Simulation summary

ZnAl2O4 spinel (space group Fd-3m), at 300 K by r2SCAN => median phonon MFP for thermal transport 110 nm, v_median of heat-carrying phonons 4.4 km/s, κ-weighted median phonon relaxation time 21 ps
PbAlSbO6 (space group P-31c) by r2SCAN => valence-band separation Ev1 − Ev2 0.00 eV
Na2ZnGeO4 (space group Pc) by r2SCAN => Fröhlich coupling constant α for electrons 1.70, electron-polaron binding energy Eb 110 meV, e⁻ polaron eff. mass 0.52 m0, ⟨ħω_LO⟩ 63 meV
Ce3PN5 (space group I4/mcm) by r2SCAN => in-plane (ab) hole effective mass 28 m0
MnFe2Ni3 (space group Amm2), (110)-oriented surface, 3.7 Å thick by r2SCAN => DOS within ~0.2 eV of EF 0.606 states/eV per atom, spin polarization near the Fermi level -61.78 %, largest local magnetic moment (spin contribution) 4.045 Bohr magnetons
TaZrC (space group P31m) by r2SCAN+SOC => volume 15.3 A^3/atom
ordered TiFeNiGa0.5Al0.5 (space group P-4m2) by r2SCAN (remark: metallic, and in good metals electrons carry most of the heat) => B/G ratio 1.78, vl 6.44 km/s, shear wave velocity 3.65 km/s, average elastic wave velocity vm 4.06 km/s, TD 521 K, minimum lattice contribution to the thermal conductivity 1.4 W m-1 K-1
CdPb4SeTe4 (space group Imm2) by r2SCAN => bulk modulus K 30 GPa
ScMnSi (space group P4/nmm) by r2SCAN => worst-axis resistivity scaling figure of merit ρ0 × λ 31.6 ×10⁻¹⁶ Ω m²
InB2 (space group P6/mmm) by MACE-MPA-0 (machine-learned potential) (remark: doubtful: it relaxed to a cell whose proportions differ from the given one's by over 8%) => c11 219.9 GPa, c12 89.83 GPa, c13 37.65 GPa, c33 67.84 GPa, c44 -10.86 GPa
Ta5Ga2Sb (space group Fmmm) by r2SCAN => CIELAB lightness 77, a* value 1, CIELAB b* 3, chroma in the CIE L*a*b* colour space 3
SrSi2O5 (space group Cmce), n-type carriers by HSE06 with spin–orbit coupling => maximum S²σ/τ at 300 K 2.8 ×10¹⁰ W/(m K² s), maximum S²σ/τ at 600 K 8.2 ×10¹⁰ W/(m K² s), maximum S²σ/τ at 900 K 14 ×10¹⁰ W/(m K² s)